Calculated properties

| Compound | Space group | System | Theory | Remark | Result |
|---|---|---|---|---|---|
| Sc2Zn16Ge (scandium zinc germanide) | R3m | - | r2SCAN | metallic, and in good metals electrons carry most of the heat | bulk over shear modulus 1.65; longitudinal sound speed 4.96 km/s; transverse sound speed 2.87 km/s; mean sound speed 3.19 km/s; Debye temperature 384 K; minimum lattice thermal conductivity 0.97 W/(m K) |
| La3Y3In2GaGe3 | C2 | - | MACE-MPA-0 (machine-learned potential) | - | shear modulus (Hill average) 31.83 GPa; Young's modulus (Hill average) 80.43 GPa; highest zone-centre vibration of the computed cell 169.8 cm⁻¹; energy of mixing from LaYGaGe and LaYInGe in the Amm2 structure 4.277 meV/atom; Poisson's ratio (Hill average) 0.263; longitudinal speed of sound in a polycrystal 4.015 km/s |
| BaSrO4 (barium strontium oxide) | Cmmm | - | r2SCAN+D3(BJ) | - | mean electronic relative permittivity 3.236; long-wavelength refractive index (mean over directions) 1.799 |
| TlCaMoCl6 (thallium calcium molybdenum chloride) | P-31c | - | r2SCAN+U+rVV10 | - | largest spin moment within a sphere 2.16 μB |
| NdNiB5O10 | P21/c | (10-1) surface, O-terminated, with B (out of BO), half a plane of O, O (out of BO) and O beneath, from the bulk band edges | r2SCAN+U | 4f levels left out | surface ionization energy 7.84 eV |
| Li2Zr2CoIrSn2 | P-4m2 | - | r2SCAN shifted to the HSE06 gap | - | refractive index at 589 nm (across c) 5.56; refractive index at 589 nm (along c) 5.59 |
| RbErS2 (rubidium erbium sulfide) | R-3m | uniaxial strain ε = +2% along [1-100] | r2SCAN0 | - | magnetic moment 0.75 μB/atom |
| LaScIn | P4/nmm | - | PBEsol | - | lowest optical phonon at the zone centre (negative if imaginary) 62.49 cm⁻¹ |
| Li3AgBr4 | Pmn21 | - | r2SCAN | - | r2SCAN gap without the coupling 3.89 eV |
| InAl3AsSb3 | Amm2 | - | PET-OMat-S (machine-learned potential) | - | lowest optical phonon at the zone centre (negative if imaginary) 42.90 cm⁻¹ |
| Sr5LaSe6 (strontium lanthanum selenide) | C2/m | - | r2SCAN+rVV10 | - | electrons per atom (filled shells, La 5d) 2.0; electrons per atom (filled shells, La 4f) 0.2; band centre from the Fermi level (filled shells, La 4f) -3.56 eV; electrons per atom (filled shells, Se 4p) 5.2; band centre from the Fermi level (filled shells, Se 4p) -4.15 eV |
| SrCd2Sb2 | P-3m1 | on the lattice of SrCd2As2 | MACE-MPA-0 (machine-learned potential) | - | shear modulus (Hill average) 18.34 GPa; Young's modulus (Hill average) 51.00 GPa; elastic constant C11 119.9 GPa; elastic constant C12 72.99 GPa; elastic constant C13 57.14 GPa; elastic constant C33 95.23 GPa |
| Sr3B6O11F2 | P21 | - | r2SCAN | signs depend on the cell's orientation | ions' part of the Pockels coefficient (r22) -0.67 pm/V; ions' part of the Pockels coefficient (r61) 0.32 pm/V; ions' part of the Pockels coefficient (r12) 0.22 pm/V; ions' part of the Pockels coefficient (r41) 0.09 pm/V; ions' part of the Pockels coefficient (r63) 0.07 pm/V; ions' part of the Pockels coefficient (r52) 0.02 pm/V |
| La4SnPS2 | P2/m | - | r2SCAN+rVV10 | - | band centre from the Fermi level (filled shells, Sn 5p) -1.19 eV; electrons per atom (filled shells, P 3p) 3.8; band centre from the Fermi level (filled shells, P 3p) -2.41 eV; electrons per atom (filled shells, S 3p) 4.6; band centre from the Fermi level (filled shells, S 3p) -4.23 eV |
| KBrO3 | R3m | - | r2SCAN | signs depend on the cell's orientation | Pockels coefficient (r33) -3.98 pm/V; Pockels coefficient (r51) -2.06 pm/V; Pockels coefficient (r13) -1.68 pm/V; Pockels coefficient (r22) 0.52 pm/V |
| intermetallic Ba4ZnCd | P4/nmm | superlattice with 2/2 periodicity | PET-OMAD-S (machine-learned potential) | - | bulk modulus 14 GPa |